formula  symmetry  method  result
WC-type AsTa  -  DFT (r2SCAN)  Fermi-level density of states 0.14 per eV per atom
triclinic C13H13N5O6  P-1  r2SCAN+rVV10  hull distance 370 meV/atom; cohesive energy (E_coh) 4.84 eV atom⁻¹; mass per unit volume 1.60 g/cm³